Calculated properties

Formula & Space group & Functional & Result \\
\hline
Ga2 K1 Rb1 Te4 & I422, no. 97 & HSE06 hybrid DFT & unit-cell volume 545.1 Å³; number of formula units Z 2 \\
Cd1 O2 Sn1 & P4mm, no. 99 & r²SCAN+rVV10 & unit cell volume (Z = 1) 66.56 Å³; volume per atom 16.64 Å³ \\
C11H9N3O2S & P2_1, no. 4 & r²SCAN+rVV10 & conventional cell volume (52 atoms) 552.8 Å³ \\
Al1 F1 K2 O2 & P-3m1, no. 164 & HSE06 hybrid DFT & unit cell volume 76.45 Å³; number of formula units Z 1 \\